Within rev-vdW-DF2, AuInPd [F4̄3m, no. 216] (remark: doubtful: the cell and its end members may not have kept one structure) is found to have a ΔH_mix relative to AuIn₂ (Fm3̄m) and AuPd₂ (Fm3̄m) of -217.0 meV atom⁻¹.